First-principles data

According to r²SCAN, V10Ge6C (P-31m) has a plasma frequency of 2.53 eV, an RMS Fermi velocity of 2.13 ×10⁵ m/s, a ρ·λ of 17.7 ×10⁻¹⁶ Ω m², a min. plasma freq. of 2.46 eV, a maximum Drude plasma frequency of 2.65 eV and a ρ0λ along the best axis of 16.6 ×10⁻¹⁶ Ω m². According to HSE06, the (010) surface of CaZnO2 (Pna21) (ending in O over CaZn, O, O and CaZnO, from the bulk band edges) has a surface electron affinity χ of 1.83 eV. At the r²SCAN level, La7VO7Se5 (Cmcm) shows an average volume per atom of 20.9 Å^3/atom. According to r²SCAN, the (111) face of titanium palladium antimonide Ti6PdSb (Pm-3) (Sb-terminated, with 3 Ti beneath) has a workfunction of 3.65 eV. At the r²SCAN level, the yttrium magnesium tin oxide Y2MgSnO6 (R3) (remark: without LO-TO splitting) shows a highest optical phonon frequency at Γ of 639 cm^-1. At the r²SCAN level, the potassium barium rhodium oxide KBaRhO3 (C2/m) shows an average on-site plus induced spin moment μs per Rh of 2 μB. According to PET-MAD-S 1.6 (machine-learned potential), the Sr-Ca-Pt-Mg compound SrCaPt2Mg (Imm2) (in the SrCaPt2Ga lattice) (remark: without LO-TO splitting) has a highest optical phonon frequency at Γ of 326 cm^-1. According to r²SCAN, the Ni-Ir compound NiIr8 (I4/mmm) has a Ni 3d orbital occupancy per atom of 8.8, a Ni 3d-band center vs. EF (occupied states) of -2.14 eV, an Ir 5d orbital occupancy per atom of 7.8 and an Ir 5d-band center vs. EF (occupied states) of -4.03 eV. At the r²SCAN+rVV10 shifted to the HSE06 gap level, C12H14N2O2 (P-1) shows a principal refractive index at 589 nm (26° from a) of 1.55, a refractive index at 589 nm at 28° to the c axis of 1.96 and an index of refraction at 45° to the b-axis for a wavelength of 589 nm of 2.36. At the r²SCAN level, the (10-1) face of lithiotantite (LiTa3O8) (O-terminated, with 2 O and O beneath) shows an O surface-atom displacement along the outward normal, referenced to the slab center of 0.15 Å. At the LDA level, KSrRhH6 (F-43m) (remark: doubtful: it includes the strain energy of another functional's geometry) shows an enthalpy of formation of -0.63 eV atom⁻¹. At the PET-OMAD-S+D3(BJ) (machine-learned potential) level, GaAl2NP2 (Imm2) shows a shear modulus (VRH average) of 55.19 GPa, a Young's modulus (Voigt–Reuss–Hill average) of 141.4 GPa, a polycrystalline Poisson's ratio ν (Hill average) of 0.281, a HV (empirical estimate) of 8.333 GPa, a longitudinal wave velocity of the polycrystalline aggregate of 7.307 km/s and an isotropic aggregate VS of 4.033 km/s. According to r²SCAN, the Ca-Pt-Ga compound Ca3Pt2Ga9 (Immm) has an enthalpy of formation of -0.64 eV atom⁻¹. According to r²SCAN, GaSiBO5 (P1) has a ρ of 3.71 g cm⁻³, an energy above the convex hull of competing phases of 48 meV/atom and a cohesive energy of 6.04 eV atom⁻¹. At the r²SCAN level, the indium ruthenium oxide InRuO3 (P-1) (without spin polarization) shows a ρ of 7.49 g cm⁻³ and a cohesive energy of 4.71 eV atom⁻¹. At the r²SCAN+U level, the barium yttrium manganese oxide Ba2YMn3O7 (Pmmm) shows a d ln μ/d ln V of the magnetic moment μ of 0.30 and a bulk modulus of elasticity of 123 GPa. At the r²SCAN level, LaIrPdSi2 (I-4m2) shows a σ_abs/V for a small spherical nanoparticle in water at λ = 400–700 nm of 21 μm²/μm³ and a σ_abs/V for a small spherical nanoparticle in water at λ = 700–1350 nm of 7.1 μm²/μm³. At the HSE06 level, Al9Sb8N (P1) shows a calculated minimum vertical gap between the valence and conduction bands of 0.97 eV and a calculated energy gap including spin-orbit interaction of 0.82 eV. At the r²SCAN level, TiSiS (P4/nmm) shows a G of 98.7 GPa, a Young's modulus of 239 GPa, a Poisson's ratio (μ) of 0.21, a ρ of 4.02 g cm⁻³, a bulk modulus of elasticity of 136 GPa and a universal anisotropy index A^U of 0.14. At the PBEsol level, the Pt-Zn compound PtZn3 (P-6m2) shows a direction-averaged resistivity scaling figure of merit (ρ0λ) of 9.515 10⁻¹⁶ Ω m², a (ρλ)_ab of 9.670 10⁻¹⁶ Ω m², a c-axis resistivity–mean free path product of 9.219 10⁻¹⁶ Ω m², a polycrystalline Poisson's ratio ν (Hill average) of 0.343, a longitudinal wave velocity of the polycrystalline aggregate of 4.067 km/s and an isotropic aggregate VS of 1.988 km/s. At the r²SCAN+rVV10 level, a CaO2 (001) [I4/mmm]/Ga2AsP (100) [P-4m2] [zincblende (110)] junction shows a work of separation W_sep of 1.12 J m-2, a shortest nearest-neighbour distance across the interface of 1.58 Å and a dipole-induced potential shift at the interface of -0.67 eV. According to r²SCAN+U, In3PuBr6 (P21/c) has a μ0M of 0.16 T. At the r²SCAN level, a Pd dopant on a Ni site in Fe-Ni-Zn compound FeNiZn2 (P4/mmm) (substitution level 1/8) shows a density of states within about 0.4 eV of the Fermi energy of 0.486 states/eV per atom, a spin polarization P close to the Fermi level of -37.48 %, a total magnetization of the cell of 20.12 μB and a maximum local spin moment of 2.832 μB. At the r²SCAN level, the Mg-Ru-In compound MgRuIn2 (Cmcm) shows a width of the hyperbolic region of 0.00 eV and an avg. Im ε_inter for λ from 800 to 2500 nm of 41. According to r²SCAN, the Ba-Pd-Pt compound Ba2PdPt2 (Immm) has an unscreened free-carrier plasma energy ħω_p of 2.14 eV, a lowest of the three principal unscreened plasma energies of 1.53 eV, a lowest plasmon energy of 21.75 eV, a solar absorptance αs (opaque) of 53 %, a daylight transmission at 10 nm thickness of 36 % and a width of the hyperbolic region of 0.00 eV. At the r²SCAN+rVV10 level, the bismuth magnesium gold telluride BiMgAuTe3 (P21/m) shows an average atomic basin volume of bismuth from Bader analysis of 26.9 Å³, an average atomic basin volume of magnesium from Bader analysis of 7.0 Å³, an average atomic basin volume of gold from Bader analysis of 23.5 Å³ and an average atomic basin volume of tellurium from Bader analysis of 39.6 Å³. According to MACE-MPA-0 (machine-learned potential), the Sr-Co-Au compound Sr4CoAu (P4/mmm) has a lowest zone-center optical phonon frequency (negative if imaginary) of 12.36 cm^-1. According to r²SCAN, the V-Mo-Cr compound V2MoCr (R-3m) has a colour parameter L* of 81, a CIE a* of -1, a CIELAB b* (+ yellow, − blue) of 0.00 and a C* (CIELAB color) of 1. According to r²SCAN, the Ni-Ir compound NiIr (C2/m) has an average atomic basin volume of nickel from Bader analysis of 9.8 Å³ and an average atomic basin volume of iridium from Bader analysis of 15.3 Å³. According to r²SCAN, BiB3O6 (Pca21) (300 K) has a phonon frequency at which cumulative κ_lat reaches 50% of the total of 97 cm^-1 and a phonon frequency at which cumulative κ_lat reaches 90% of the total of 449 cm^-1. According to PBEsol, Co4Al3Sn (P4/mmm) (on the lattice of Co4Al3Ge) has a density of states within about 0.2 eV of the Fermi energy of 0.535 states/eV per atom, a spin polarization P close to the Fermi level of 8.51 % and a maximum local spin moment of 0.483 μB. At the r²SCAN+SOC level, electrons in ZrTi2N4 (Cmcm) (remark: The undoped crystal's own electrons and holes change the coefficient by 10 μV/K or more up to 10²⁰ per cm³ at 300 K, up to 10²¹ at 600 K and up to 10²¹ at 900 K, and the second set's often at heavier doping and lower temperature too. Those values, of which some even have their sign reversed, hang on the overlap, and on giving electrons and holes the same relaxation time. r2SCAN can close a real gap. HSE06 gives these bands no gap) shows a max. power factor/τ (T = 300 K) of 1.1 ×10¹⁰ W/(m K² s), a max. power factor/τ (T = 600 K) of 3.3 ×10¹⁰ W/(m K² s) and a max. power factor/τ (T = 900 K) of 6.1 ×10¹⁰ W/(m K² s).